PBEsol+DMFT run on cubic perovskite BaMoO3 finished: Sommerfeld coefficient γ = 8.265 mJ/(mol K²)
r2SCAN run on Y-Mn-Ni compound Y2Mn2Ni15 [#166] finished: hull distance = 40 meV/atom, E_coh = 4.67 eV per atom, DOS(E_F) = 0.83 per eV per atom, Sommerfeld constant without mass enhancement = 37.2 mJ/(mol K²), mass density = 8.12 g/cm3
PBEsol+DMFT run on Ir-Ni compound IrNi4 [#87], (1 0 0) slab, 8.4 Å film finished: Sommerfeld coefficient γ = 55.35 mJ/(mol K²)
PBEsol+DMFT run on tetragonal PdO [P42/mmc] finished: Sommerfeld coefficient γ = 1.080 mJ/(mol K²)
r2SCAN run on W-Co compound WCo7 [#187] finished: vib. entropy (50 K) = 12.0 J/(mol K), vib. entropy (100 K) = 60.0 J/(mol K), vib. entropy (200 K) = 158.4 J/(mol K), vib. entropy (298 K) = 229.6 J/(mol K), vib. entropy (600 K) = 363.2 J/(mol K), vib. entropy (1000 K) = 464.0 J/(mol K)
r2SCAN run on Hf10C9 (hafnium carbide) [#15] finished: hull distance = 0.0 meV/atom, E_coh = 8.01 eV per atom, DOS(E_F) = 0.20 per eV per atom, Sommerfeld constant without mass enhancement = 8.9 mJ/(mol K²), mass density = 12.57 g/cm3, E_form (SOC) = -1.060 eV per atom
r2SCAN+rVV10 run on La-Co-Bi compound La3CoBi [#221] finished: hull distance = 65 meV/atom, E_coh = 4.57 eV per atom, DOS(E_F) = 0.64 per eV per atom, Sommerfeld constant without mass enhancement = 7.50 mJ/(mol K²), mass density = 7.72 g/cm3, E_form (SOC) = -0.504 eV per atom
a learned potential, harmonic, on a structure that the potential relaxed and DFT didn't run on K2BaYSe3I [#11] finished: first phononic band gap edge ratio from a machine-learned interatomic potential (upper/lower, 1 when there is no gap) = 1, MLIP zero-point energy E_ZPE = 21.0 meV/atom, vibrational entropy at 298 K by a learned potential = 343.2 J/(mol K)